Simulation summary

MACE-MPA-0 (machine-learned potential) predicts that MnAu₅ (P6̄2m) has a unit cell volume (6 atoms) of 106.5 Å³ and a volume per atom of 17.75 Å³. MACE-MPA-0 (machine-learned potential) gives Nb₂Rh₂In (I4/mmm) a volume of the unit cell (Z = 2) of 168.6 Å³. DFT-r2SCAN gives RaBaCu₄As₄ (P4mm) a unit-cell volume of 204.5 Å³, a number of formula units Z of 1 and a volume per atom of 20.45 Å³. rVV10 gives TiMo₂S₆ (Cm) a cell volume (18 atoms) of 336.2 Å³. vdW-DF-cx predicts that In₂PAs (R3m) has a unit-cell volume (hexagonal axes) of 660.0 Å³, a number of formula units Z of 6 and a volume per atom of 27.50 Å³. vdW-DF3-opt1 predicts that W₄SiGe₇ (Imm2) has a unit cell volume of 354.3 Å³ and a number of formula units Z of 2. r2SCAN-L gives Li (Fm-3m) a unit cell volume (4 atoms) of 76.64 Å³ and a volume per atom of 19.16 Å³. SevenNet-l3i5 (machine-learned potential) gives V₆InSn (Pm3̄) a cell volume (8 atoms) of 123.6 Å³ and a volume per atom of 15.45 Å³. DFT-PBEsol gives Cu₂In₂Te₃S (C2) a volume of the conventional unit cell of 433.6 Å³ and a number of atoms in the cell of 16. HSE12s predicts that Ti₂TaAl₅ (Pmmm) has a volume of the conventional unit cell of 126.9 Å³ and a number of atoms in the cell of 8. r2SCAN+rVV10 predicts that TlPb₇Te₈ (Fm3̄m) has a unit cell volume of 2170 Å³ and a number of formula units Z of 4. DFT-r2SCAN predicts that Ag₇O₈ (Fm3̄m) has a unit cell volume (60 atoms) of 961.2 Å³. DFT-r2SCAN gives U₃Ir₂Si₄ (C2/m) a unit cell volume (Z = 2) of 340.7 Å³. DFT (LDA) predicts that IrPtGe₂ (Pmn2₁) has a cell volume V (8 atoms) of 124.0 Å³. DFT (LDA) gives rocksalt SnSe (Fm3̄m) a cell volume V of 204.5 Å³ and a number of atoms in the cell of 8. DFT-r2SCAN predicts that MnSbS₂ (R3̄m) has a unit cell volume (hexagonal axes) of 257.2 Å³ and a number of atoms in the cell of 12. DFT-r2SCAN predicts that La₂TmRu₂ (I4/mmm) has a unit cell volume (Z = 2) of 220.0 Å³. MACE-MPA-0 (machine-learned potential) predicts that Sr₂SnTiO₆ (P4/mmm) has a unit cell volume (Z = 1) of 130.4 Å³. DFT-r2SCAN predicts that AlSiPN₄ (R3̄) has a volume of the conventional unit cell (hexagonal axes, 126 atoms) of 1326 Å³. DFT-r2SCAN predicts that RhCuZn₂ (P4/mmm) has a cell volume (Z = 1) of 51.60 Å³. WC gives Cd2HgSSe2 (Cmc21) a volume of the conventional unit cell of 656.4 Å³ and a number of atoms in the cell of 24. DFT-PBEsol predicts that ZnO (F-43m) has a cell volume (8 atoms) of 94.77 Å³. r2SCAN+rVV10 gives IrSbP (P2₁2₁2) a cell volume V (Z = 4) of 222.2 Å³. DFT (LDA) predicts that rutile IrO₂ has a conventional cell volume (Z = 2) of 61.66 Å³. PET-OMat-S (machine-learned potential) predicts that fcc Co has a cell volume V of 43.47 Å³ and a number of atoms in the cell of 4. DFT-r2SCAN predicts that WRu (P1̄) has a conventional cell volume (4 atoms) of 58.87 Å³. PET-OMAD-S (machine-learned potential) predicts that BaSr₄Zn (P4/mmm) has a unit cell volume of 266.0 Å³, a number of formula units Z of 1 and a volume per atom of 44.33 Å³. DFT-r2SCAN predicts that SnGe₅Si (P2₁) has a unit-cell volume of 668.1 Å³ and a number of atoms in the cell of 28. SevenNet-l3i5 (machine-learned potential) gives HfTi₂GeO₈ (Pmmm) a unit-cell volume of 131.7 Å³, a number of atoms in the cell of 12 and a volume per atom of 10.98 Å³. RPBE predicts that CuFeSe2 (P-42m) has a conventional cell volume (8 atoms) of 183.8 Å³. DFT-PBEsol gives LaTi2Si4 (I4/mmm) a volume of the conventional unit cell of 233.7 Å³ and a number of atoms in the cell of 14. DFT-PBE predicts that TiSi (Cmmm) has a volume of the conventional unit cell of 58.39 Å³, a number of formula units Z of 2 and a volume per atom of 14.60 Å³.